According to r2SCAN, pyrochlore Bi2Rh2O7 has a L* of 51, a redness (a*) of -4, a color parameter b* of -14 and a CIELAB chroma C* of 15.
At the r2SCAN level, ScRuGa2 intermetallic in Fm-3m shows a L* of 75, a redness (a*) of -3, a color parameter b* of 2 and a CIELAB chroma C* of 4.
At the r2SCAN+rVV10 level, NiTeSe in P3m1 shows a L* of 86, a redness (a*) of -4, a color parameter b* of 8 and a CIELAB chroma C* of 9.
According to r2SCAN, MgGa2 intermetallic in Cmmm has a L* of 95, a redness (a*) of -1, a color parameter b* of 1 and a CIELAB chroma C* of 1.